With r²SCAN+rVV10, harmonic, we obtain for CuHf3ScTe2Zr2 (P3_121, #152) a maximum phonon frequency (r2SCAN) of 255 cm^-1, a r²SCAN-calculated S_vib at 298 K of 322.2 J/(mol K), a r2SCAN most negative phonon frequency (0 if no imaginary modes) of 0 cm^-1, an RMS displacement of Te along one axis at 0 K (r2SCAN) of 0.0325 Å, a r2SCAN Te-projected mean phonon frequency ⟨ω⟩ of 141 cm^-1 and a tellurium mean force constant ⟨F⟩ calculated with r2SCAN of 164 N/m.
Calculations on HgZn3Te4 (Pmn21) with r²SCAN+rVV10, harmonic yield a maximum phonon frequency (r2SCAN) of 202 cm^-1, a r²SCAN-calculated S_vib at 298 K of 350.4 J/(mol K), a r2SCAN most negative phonon frequency (0 if no imaginary modes) of 0 cm^-1, an RMS displacement of Te along one axis at 0 K (r2SCAN) of 0.04 Å, a r2SCAN Te-projected mean phonon frequency ⟨ω⟩ of 115 cm^-1 and a tellurium mean force constant ⟨F⟩ calculated with r2SCAN of 120 N/m.
Calculations on ordered Hg0.75Cd0.25Te (P-43m, #215) with r²SCAN+rVV10, harmonic yield a maximum phonon frequency (r2SCAN) of 156 cm^-1, a r²SCAN-calculated S_vib at 298 K of 105.6 J/(mol K), a r2SCAN most negative phonon frequency (0 if no imaginary modes) of 0 cm^-1, an RMS displacement of Te along one axis at 0 K (r2SCAN) of 0.0436 Å, a r2SCAN Te-projected mean phonon frequency ⟨ω⟩ of 109 cm^-1 and a tellurium mean force constant ⟨F⟩ calculated with r2SCAN of 103 N/m.
Calculations on Y10Sn3Te3 (P-62m) with r²SCAN+rVV10, harmonic yield a maximum phonon frequency (r2SCAN) of 211 cm^-1, a r²SCAN-calculated S_vib at 298 K of 635 J/(mol K), a r2SCAN most negative phonon frequency (0 if no imaginary modes) of 0 cm^-1, an RMS displacement of Sn along one axis at 0 K (r2SCAN) of 0.0369 Å, a r2SCAN Sn-projected mean phonon frequency ⟨ω⟩ of 119 cm^-1 and a tin mean force constant ⟨F⟩ calculated with r2SCAN of 110 N/m.
Calculations on Pb2TeSe (R-3m) with r²SCAN+rVV10, harmonic yield a maximum phonon frequency (r2SCAN) of 144 cm^-1, a r²SCAN-calculated S_vib at 298 K of 211.2 J/(mol K), a r2SCAN most negative phonon frequency (0 if no imaginary modes) of 0 cm^-1, an RMS displacement of Te along one axis at 0 K (r2SCAN) of 0.041 Å, a r2SCAN Te-projected mean phonon frequency ⟨ω⟩ of 88 cm^-1 and a tellurium mean force constant ⟨F⟩ calculated with r2SCAN of 62 N/m.
Calculations on Cu3TaTe4 (P-43m, #215) with r²SCAN+rVV10, harmonic yield a maximum phonon frequency (r2SCAN) of 228 cm^-1, a r²SCAN-calculated S_vib at 298 K of 318.4 J/(mol K), a r2SCAN most negative phonon frequency (0 if no imaginary modes) of 0 cm^-1, an RMS displacement of Te along one axis at 0 K (r2SCAN) of 0.0383 Å, a r2SCAN Te-projected mean phonon frequency ⟨ω⟩ of 124 cm^-1 and a tellurium mean force constant ⟨F⟩ calculated with r2SCAN of 142 N/m.
With r²SCAN+rVV10, harmonic, we obtain for IrPtTe3 (R-3m, #166) a maximum phonon frequency (r2SCAN) of 182 cm^-1, a r²SCAN-calculated S_vib at 298 K of 199.0 J/(mol K), a r2SCAN most negative phonon frequency (0 if no imaginary modes) of 0 cm^-1, an RMS displacement of Te along one axis at 0 K (r2SCAN) of 0.0347 Å, a r2SCAN Te-projected mean phonon frequency ⟨ω⟩ of 127 cm^-1 and a tellurium mean force constant ⟨F⟩ calculated with r2SCAN of 133 N/m.
Calculations on Sb3Se3Te (I-43m, #217) with r²SCAN+rVV10, harmonic yield a maximum phonon frequency (r2SCAN) of 171 cm^-1, a r²SCAN-calculated S_vib at 298 K of 333.2 J/(mol K), a r2SCAN most negative phonon frequency (0 if no imaginary modes) of 0 cm^-1, an RMS displacement of Te along one axis at 0 K (r2SCAN) of 0.0446 Å, a r2SCAN Te-projected mean phonon frequency ⟨ω⟩ of 93 cm^-1 and a tellurium mean force constant ⟨F⟩ calculated with r2SCAN of 78 N/m.